Computed values

With r2SCAN meta-GGA, we obtain for tetragonal SrFeIrAs<sub>2</sub> [No. 119] a crystal density of 8.10 g cm⁻³.
Calculations on Ca3Sc [P312] (no spin) with r2SCAN meta-GGA yield a crystal density of 1.79 g cm⁻³, a cohesive energy per atom of 2.52 eV per atom and an electronic density of states at the Fermi level N(E<sub>F</sub>) of 1.399 per eV per atom.
With r2SCAN+rVV10, we obtain for monoclinic Fe<sub>2</sub>Te<sub>3</sub> [No. 12] a crystal density of 7.10 g cm⁻³, a decomposition energy (negative if stable) of 95 meV atom⁻¹, a cohesive energy per atom of 3.48 eV per atom and an electronic density of states at the Fermi level N(E<sub>F</sub>) of 0.59 per eV per atom.
With r2SCAN meta-GGA, we obtain for Sc6CoRu5 [Immm] a crystal density of 7.12 g cm⁻³, a decomposition energy (negative if stable) of 6 meV atom⁻¹, a cohesive energy per atom of 5.55 eV per atom and an electronic density of states at the Fermi level N(E<sub>F</sub>) of 0.64 per eV per atom.
Calculations on orthorhombic TaIr<sub>2</sub> [No. 63] with r2SCAN meta-GGA yield a crystal density of 20.41 g cm⁻³, an average nearest-neighbour interatomic distance of 2.718 Å, a unit cell dimension a of 8.444 Å, a lattice constant b of 4.904 Å, a cell length c of 4.443 Å and an Ir-site bond length averaged over the 12 nearest neighbours of 2.780 Å.
With r2SCAN meta-GGA, we obtain for orthorhombic V<sub>3</sub>Zn [No. 65] a crystal density of 6.77 g cm⁻³, a decomposition energy (negative if stable) of 8 meV atom⁻¹ and an electronic density of states at the Fermi level N(E<sub>F</sub>) of 0.88 per eV per atom.
Calculations on orthorhombic SrTe<sub>3</sub>S<sub>6</sub> [No. 36] with r2SCAN+rVV10 yield a crystal density of 4.21 g cm⁻³.
With r2SCAN+rVV10, we obtain for Sc28InAs24Te8 [P-3m1] (no spin) a crystal density of 5.12 g cm⁻³, a cohesive energy per atom of 5.01 eV per atom and an electronic density of states at the Fermi level N(E<sub>F</sub>) of 0.118 per eV per atom.
Calculations on a-ZrO<sub>2</sub>–BaO–HfO<sub>2</sub> (52 mol% ZrO<sub>2</sub>, 33 mol% BaO, 15 mol% HfO<sub>2</sub>) with r2SCAN+rVV10 (remark: a learned potential made the glass) yield a volumetric mass density of 5.85 g cm⁻³.
Calculations on monoclinic YHfF<sub>7</sub> [No. 4] with r2SCAN meta-GGA yield a crystal density of 4.81 g cm⁻³, a decomposition energy (negative if stable) of 14 meV atom⁻¹ and a cohesive energy per atom of 6.09 eV per atom.
With r2SCAN+rVV10, we obtain for cubic Ca<sub>2</sub>Rh [No. 225] a crystal density of 3.79 g cm⁻³, a decomposition energy (negative if stable) of 126 meV atom⁻¹, a cohesive energy per atom of 3.61 eV per atom and an electronic density of states at the Fermi level N(E<sub>F</sub>) of 0.85 per eV per atom.
With r2SCAN+rVV10, we obtain for a-Ge<sub>21</sub>Si<sub>18</sub>As<sub>27</sub>Se<sub>34</sub> (at.%) (remark: a learned potential made the glass) a volumetric mass density of 4.27 g cm⁻³.
With DFT (PBEsol), we obtain for BaPd2 [P6/mmm] a crystal density of 7.782 g cm⁻³, an average nearest-neighbour interatomic distance of 2.827 Å, a unit cell dimension a of 4.423 Å, a cell length c of 4.411 Å and a Pd-site bond length averaged over the 3 nearest neighbours of 2.553 Å.
Calculations on TaNiP [P-6m2] with r2SCAN meta-GGA yield a crystal density of 11.36 g cm⁻³, an average nearest-neighbour interatomic distance of 2.307 Å, a unit cell dimension a of 3.641 Å, a cell length c of 3.446 Å and a Ta-site bond length averaged over the 12 nearest neighbours of 2.718 Å.
With r2SCAN meta-GGA, we obtain for hexagonal Pt<sub>3</sub>Sn [No. 194] a crystal density of 17.89 g cm⁻³, a decomposition energy (negative if stable) of 38 meV atom⁻¹, a cohesive energy per atom of 5.43 eV per atom and an electronic density of states at the Fermi level N(E<sub>F</sub>) of 0.28 per eV per atom.
With r2SCAN meta-GGA, we obtain for rhombohedral HfNb<sub>3</sub>C<sub>4</sub> [No. 166] a crystal density of 9.09 g cm⁻³, a decomposition energy (negative if stable) of 3 meV atom⁻¹, a cohesive energy per atom of 7.77 eV per atom and an electronic density of states at the Fermi level N(E<sub>F</sub>) of 0.32 per eV per atom.